Computed values

## AuZr4C2P (P-6m2, #187)
r2SCAN results
longitudinal sound speed: 5.88 km/s
transverse sound speed: 3.15 km/s
mean sound speed: 3.52 km/s
Debye temperature: 413 K

## Pu3LiCs4O12 (Fmm2, #42)
r2SCAN shifted to the HSE06 gap results
refractive index at 589 nm (along a): 2.34
refractive index at 589 nm (along b): 2.37
refractive index at 589 nm (along c): 2.30

## CdMgO2 (R-3m, #166), Na interstitial defect
r2SCAN results
remark: with one Mg atom pushed out of its site
volume that one added Na atom takes up: 27.7 Å³

## Sc3CrAl3Ge2 (P-62m)
r2SCAN results
field gradient Vzz (Sc): 0.52 ×10²¹ V/m²
field gradient's asymmetry (Sc): 0.71
quadrupole coupling size (Sc): 2.77 MHz
highest NQR line (Sc): 0.563 MHz
field gradient Vzz (Cr): -2.43 ×10²¹ V/m²
field gradient's asymmetry (Cr): 0.13

## NbTa (Fd-3m, #227)
r2SCAN results
bulk modulus: 189 GPa

## AlInBP3 (P3m1, #156)
PET-OMAD-S (machine-learned potential) results
lowest optical phonon at the zone centre (negative if imaginary): 40.54 cm⁻¹

## CuRuLaCa (Amm2, #38)
PBEsol+DMFT results
largest lasting moment of a d shell in the paramagnet: 0.106 μB
largest instantaneous moment of a d shell: 1.436 μB
mass enhancement of the quasiparticles: 1.117

## HgWO4 (C2/c), (001) surface, ending in half a plane of Hg over 2 O, from the bulk band edges
r2SCAN results
surface ionization energy: 7.38 eV

## xenotime YPO4 (I41/amd, #141), O vacancy
r2SCAN with HSE06 band edges results
remark: further charges may be stable
zero phonon line (electron capture at charge +2): 4.83 eV
relaxation energy (electron capture at charge +2): 3.04 eV
mean phonon energy (electron capture at charge +2): 27 meV
lower bound on the Huang Rhys factor (electron capture at charge +2): 111.7
classical barrier to nonradiative capture (electron capture at charge +2): 0.26 eV
emission peak if radiative (electron capture at charge +2): 1.79 eV

## C12H12N4O3 (P-1, #2)
r2SCAN+rVV10 shifted to the HSE06 gap results
refractive index at 589 nm (at 31° from a): 1.54
refractive index at 589 nm (at 38° from b): 1.99
refractive index at 589 nm (at 50° from c): 2.39

## MgSe2(100) [Pa-3] with a WB(001) [I41/amd] overlayer
r2SCAN+rVV10 with HSE06 band edges results
remark: this method failed a lab check: a barrier's change between two metals on one substrate
electron barrier: 1.75 eV
hole barrier: 0.91 eV

## Al8Ni3Co (Pm-3m, #221)
EAM (force field) results
shear modulus (Hill average): 33.76 GPa
Young's modulus (Hill average): 91.59 GPa
highest zone-centre vibration of the computed cell: 357.4 cm⁻¹
energy of mixing from CoAl2 and NiAl2 in the Fm-3m structure: 2.463 meV/atom
Poisson's ratio (Hill average): 0.356
longitudinal speed of sound in a polycrystal: 6.013 km/s